Simulation summary

| crystal | symmetry | case | theory | remark | result |
|---|---|---|---|---|---|
| orthorhombic Mo9TiTa2 | Immm, #71 | - | HSE06 | - | calculated energy gap 0.0 eV |
| trigonal CrTbTeO6 | P-31c, #163 | - | r2SCAN+U | - | bulk elastic modulus 164 GPa |
| monoclinic C13H14BrNO3 | C2, #5 | - | r2SCAN+rVV10 | - | V/N 10 Å^3/atom |
| Pd5B | Cm | - | r2SCAN | - | perceptual lightness L* 83; colour parameter a* 0.00; CIELAB b* 4; colour coordinate C* (CIELAB) 4 |
| Hf4AlGe | P4/mcc | - | r2SCAN | - | average interband ε₂ between 800 and 2500 nm 27 |
| monoclinic Al3Zn3SbAs2Se3 | Cm, #8 | - | PET-MAD-S 1.6 (machine-learned potential) | - | enthalpy of formation -0.7 eV/atom |
| tetragonal Fe2PrGe2 | I4/mmm, #139 | - | r2SCAN | - | partial DOS of Pr 5d states at EF per eV and Pr atom 0.39; partial DOS of Fe 3d states at EF per eV and Fe atom 0.72; partial DOS of Ge 4s states at EF per eV and Ge atom 0.016; partial DOS of Ge 4p states at EF per eV and Ge atom 0.16 |
| orthorhombic Sc6GeS4 | Cmcm, #63 | - | r2SCAN | - | average Bader volume of Sc 12.3 Å^3; average Bader volume of Ge 34.0 Å^3; average Bader volume of S 24.7 Å^3 |
| monoclinic HfO2 | P21/c | Si on Hf's site next to a vacancy of Hf | r2SCAN | Si_Hf–v_Hf can rearrange into a lower defect | pair binding energy (energy cost of separating the pair) for (Si_Hf-v_Hf) (q = -3) formed from Si_Hf (q = 0) + v_Hf (q = -3) 2.16 eV |
| tetragonal BeCdS2 | I-42d, #122 | - | derived from AMSET without the carriers' screening of phonons (r2SCAN's bands fitted to HSE06's, with spin-orbit coupling), and from the phonons' Boltzmann equation (r2SCAN) | - | figure of merit zT at 600 K and optimal hole doping, with κl scaled from its 300 K value 0.135 |
| orthorhombic IrZr2CaO8 | Cmmm, #65 | - | r2SCAN | - | bulk-to-shear modulus ratio 2.47; longitudinal wave speed cL 6.95 km s⁻¹; sound velocity vT (shear mode) 3.56 km s⁻¹; Debye sound velocity vD 3.99 km s⁻¹; Debye temp. 509 K; minimal lattice thermal conductivity (k_min) 1.4 W/(m·K) |
| Cs3TlW2S8 | P-3m1 | - | r2SCAN+rVV10 | - | enthalpy of formation -1.0 eV/atom |